First-principles data

crystal & space group & theory & unit cell volume [Å³] & number of atoms in the cell \\
\hline
PS & P21/c & r2SCAN+rVV10 & 767.7 & 32 \\
Ag$_{3}$Sb & Pmmn, orthorhombic & DFT (PBEsol) & 149.0 & 8 \\